Calculated properties

With SevenNet-l3i5 (machine-learned potential), we obtain for MnAg2 in P4/nmm (remark: not the ground state) a bulk modulus of 77 GPa.
With HSE06 + spin-orbit coupling, we obtain for conduction-band electrons in Ba(OH)2 (barium dihydroxide) in P21/c, no. 14 a Seebeck coefficient at 300 K (doping 1e+18 per cm³) of -383 μV/K, a Seebeck coefficient at 300 K (doping 1e+19 per cm³) of -194 μV/K and a Seebeck coefficient at 300 K (doping 1e+20 per cm³) of -59 μV/K.
With PBEsol, we obtain for Mg2CdZn2O5 in R3m a mean electron effective mass of 0.20 m_e.
Calculations on electrons in Zn2SnGeAs4 in I-4 with HSE06 + spin-orbit coupling yield a highest power factor over relaxation time (300 K) of 5.9 ×10¹⁰ W/(m K² s), a highest power factor over relaxation time (600 K) of 22 ×10¹⁰ W/(m K² s) and a highest power factor over relaxation time (900 K) of 46 ×10¹⁰ W/(m K² s).
Calculations on NbHfC2 in P4/nmm, no. 129 with r2SCAN yield a volume of 11.8 Å³/atom.
Calculations on SnCo2La4 in Cc, no. 9 with r2SCAN yield a net magnetic moment of 0.00 μB/atom.
Calculations on MnVRb2F6 in Fm-3m, no. 225 with PBEsol+DMFT yield a largest lasting moment of a d shell in the paramagnet of 4.920 μB and a largest instantaneous moment of a d shell of 4.928 μB.
With r²SCAN+rVV10, we obtain for β-cuprous mercuric iodide a bulk modulus of 25 GPa.
With RPBE, we obtain for the Pt3Zr(0001) surface in P63/mmc, no. 194 an adsorption energy of O by RPBE of 0.40 eV, an adsorption energy of CO by RPBE of -1.18 eV and an adsorption energy of O less that of CO by RPBE of 1.58 eV.
With r2SCAN, we obtain for Ni4Ga3Ge in R3 a net magnetic moment of 0.00 μB/atom.
Calculations on Sn3AgPt12 in P4/mmm, no. 123 with r2SCAN yield a field gradient Vzz (Ag) of 0.55 ×10²¹ V/m² and a field gradient's asymmetry (Ag) of 0.00.
Calculations on BiCd2Cl7 in P21 with HSE06 yield a computed band gap of 4.26 eV.
With r²SCAN+rVV10, we obtain for Ba2SnTe4 in P21/c an energy above hull of 16 meV/atom, a cohesive energy of 3.86 eV/atom, a density of 5.49 g/cm³ and a formation energy with spin-orbit coupling of -1.295 eV/atom.
Calculations on Pd2B(101) (Pnnm) covered by NdB6(111) (Pm-3m) with r²SCAN+rVV10 yield a work of separation of 2.29 J/m², a shortest distance across of 1.76 Å and a contact potential of -1.06 eV.
Calculations on In3Ni2Sr3 in Cmcm, no. 63 with r2SCAN yield an interband ε2 (3 eV) of 6.4 and an interband ε2 (5 eV) of 3.5.
Calculations on p-type carriers in ZrK2Ge2O7 in C2/c, no. 15 with r²SCAN + spin-orbit coupling yield a Seebeck coefficient at 600 K (doping 1e+18 per cm³) of 797 μV/K, a Seebeck coefficient at 600 K (doping 1e+19 per cm³) of 599 μV/K, a Seebeck coefficient at 600 K (doping 1e+20 per cm³) of 401 μV/K and a Seebeck coefficient at 600 K (doping 1e+21 per cm³) of 209 μV/K.